DFT results

crystal & space group & theory & remark & total spin moment per formula unit [μB] \\
\hline
rhombohedral Cu2IrBr6 & #148 & r2SCAN+D3(BJ)-ATM & another spin order may be lower & 1.00 \\